stannite Cu2CdSiTe4 [I-42m], Si_{Cu} defect by HSE06 → charge-state transition level (+3/+1) referenced to the VBM 0.05 eV, charge-state transition level (+3/+1) under the CBM 1.24 eV, charge-state transition level (+1/0) referenced to the VBM 1.07 eV, donor ionization energy (+1/0) 0.22 eV
sulvanite-type Cu3TaTe4, Va_{Ta} defect by HSE06 (remark: further charges may be stable) → charge-state transition level (+1/0) referenced to the VBM 0.06 eV, donor ionization energy (+1/0) 1.66 eV, acceptor ionization energy (0/-1) 0.60 eV, charge-state transition level (0/-1) under the CBM 1.12 eV, charge-state transition level (-1/-2) referenced to the VBM 1.08 eV, charge-state transition level (-1/-2) under the CBM 0.64 eV